Formula	Space group	Method	Remark	Result
orthorhombic HgSSe$_{4}$	Pmn2$_{1}$	rev-vdW-DF2	-	volume of the conventional unit cell 385.8 Å³; number of atoms in the cell 12
tetragonal MgMoO$_{4}$	I4$_{1}$/amd	rVV10	-	volume of the conventional unit cell (24 atoms) 307.5 Å³
rhombohedral Ag$_{3}$AsSe$_{3}$	R3c	GGA-PBEsol	-	volume of the conventional unit cell (hexagonal axes, 42 atoms) 933.9 Å³
tetragonal HgSnAs$_{2}$	I$\bar{4}$2d	MACE-MPA-0 (machine-learned potential)	-	volume of the conventional unit cell 473.1 Å³; number of atoms in the cell 16
tetragonal MoGeO$_{4}$	P$\bar{4}$2$_{1}$m	GGA-PBEsol	doubtful	volume of the conventional unit cell 124.6 Å³; number of formula units Z 2
tetragonal CoNi$_{6}$Ga	P4/mmm	r2SCAN meta-GGA	-	volume of the conventional unit cell 86.88 Å³; number of atoms in the cell 8
monoclinic Rb$_{9}$Cr$_{2}$P$_{4}$H$_{5}$	C2/m	r2SCAN+rVV10	-	volume of the conventional unit cell 1108 Å³; number of atoms in the cell 40; volume per atom 27.70 Å³
Sn2SiS4	Cm	HSE06 hybrid DFT	-	volume of the conventional unit cell (Z = 2) 431.7 Å³; volume per atom 30.84 Å³
L11 NiCu	-	WC	-	volume of the conventional unit cell (hexagonal axes) 64.64 Å³; number of formula units Z 3
Y4CuZn	P4/mmm	vdW-DF-C09	-	volume of the conventional unit cell 144.6 Å³; number of formula units Z 1
SrO3	Aea2	optPBE-vdW	-	volume of the conventional unit cell (Z = 4) 236.5 Å³
perovskite RbMnF$_{3}$	-	GGA-PBEsol	-	volume of the conventional unit cell 74.46 Å³; number of atoms in the cell 5; volume per atom 14.89 Å³